harmonic phonons (r²SCAN+U, with PBEsol+U's Born charges) run on RbNaMo2O4 (R-3m) finished: most imaginary phonon (negative, or 0 if there is none) by r2SCAN+U = 0 cm⁻¹, top of the phonon spectrum by r2SCAN+U = 587 cm⁻¹, mean phonon frequency by r2SCAN+U = 302 cm⁻¹, ratio of the lowest phonon gap's upper edge to its lower (1 if there is no gap) by r2SCAN+U = 1.18, zero-point energy by r2SCAN+U = 56.2 meV per atom, vibrational entropy at 298 K by r2SCAN+U = 173.6 J/(mol K)
r²SCAN+U, harmonic run on Ag2CuFeO4 (P2/m) finished: most imaginary phonon (negative, or 0 if there is none) by r2SCAN+U = 0 cm⁻¹, top of the phonon spectrum by r2SCAN+U = 643 cm⁻¹, mean phonon frequency by r2SCAN+U = 308 cm⁻¹, ratio of the lowest phonon gap's upper edge to its lower (1 if there is no gap) by r2SCAN+U = 1, zero-point energy by r2SCAN+U = 57.4 meV per atom, vibrational entropy at 298 K by r2SCAN+U = 181.6 J/(mol K)
harmonic phonons (r²SCAN+U, with PBEsol+U's Born charges) run on CuBe4O5 (P42/mmc) finished: most imaginary phonon (negative, or 0 if there is none) by r2SCAN+U = 0 cm⁻¹, top of the phonon spectrum by r2SCAN+U = 1068 cm⁻¹, mean phonon frequency by r2SCAN+U = 568 cm⁻¹, ratio of the lowest phonon gap's upper edge to its lower (1 if there is no gap) by r2SCAN+U = 1, zero-point energy by r2SCAN+U = 105.6 meV per atom, vibrational entropy at 298 K by r2SCAN+U = 91 J/(mol K)